Computed values

| Formula | Symmetry | System | Functional | avg. mh* at the HSE06 level [mₑ] |
|---|---|---|---|---|
| CaCdSi2As4 | I-4 | carriers: holes | HSE06 with spin-orbit coupling where it matters, averaged at 300 K, over all directions | 0.25 |
| ZrSe3 | P2_1/m | - | HSE06 with spin-orbit coupling where it matters, averaged at 300 K | 0.54 |